Calculated properties

crystal & space group & method & result \\
\hline
Ca2Rh3P & R-3m, No. 166 & GGA-PBEsol & logarithmic average phonon frequency ω_log 15.7 meV; London magnetic penetration depth of the defect-free crystal 62 nm; clean-limit coherence length 248 nm; relative spread of the superconducting gap Δk across the Fermi surface 83 %; twice the first moment of the Eliashberg function α²F(ω) 181 meV² \\
PtPo2 & P-3m1 & GGA-PBEsol & logarithmic average phonon frequency ω_log 8.8 meV; London magnetic penetration depth of the defect-free crystal 44 nm; clean-limit coherence length 6617 nm; twice the first moment of the Eliashberg function α²F(ω) 42 meV² \\
La2BeN2 & I4/mmm & GGA-PBEsol & logarithmic average phonon frequency ω_log 25.3 meV; London magnetic penetration depth of the defect-free crystal 46 nm; clean-limit coherence length 40 nm; relative spread of the superconducting gap Δk across the Fermi surface 63 %; twice the first moment of the Eliashberg function α²F(ω) 891 meV² \\
Rh6BiSbAs3 & P-6m2, No. 187 & GGA-PBEsol & logarithmic average phonon frequency ω_log 13.0 meV; London magnetic penetration depth of the defect-free crystal 74 nm; clean-limit coherence length 635 nm; twice the first moment of the Eliashberg function α²F(ω) 111 meV² \\
K2Be3As3 & P-62m, No. 189 & GGA-PBEsol & logarithmic average phonon frequency ω_log 16.9 meV; London magnetic penetration depth of the defect-free crystal 90 nm; clean-limit coherence length 98 nm; relative spread of the superconducting gap Δk across the Fermi surface 117 %; twice the first moment of the Eliashberg function α²F(ω) 650 meV² \\
NaTl2Sn & I4/mmm, No. 139 & GGA-PBEsol & logarithmic average phonon frequency ω_log 5.0 meV; London magnetic penetration depth of the defect-free crystal 50 nm; clean-limit coherence length 243 nm; relative spread of the superconducting gap Δk across the Fermi surface 28 %; twice the first moment of the Eliashberg function α²F(ω) 38 meV² \\
Nb5W & Cmmm & GGA-PBEsol & logarithmic average phonon frequency ω_log 14.5 meV; London magnetic penetration depth of the defect-free crystal 35 nm; clean-limit coherence length 46 nm; relative spread of the superconducting gap Δk across the Fermi surface 41 %; twice the first moment of the Eliashberg function α²F(ω) 295 meV² \\
BaAuSn3 & P4/nmm, No. 129 & GGA-PBEsol & logarithmic average phonon frequency ω_log 6.9 meV; London magnetic penetration depth of the defect-free crystal 56 nm; clean-limit coherence length 6736 nm; twice the first moment of the Eliashberg function α²F(ω) 34 meV² \\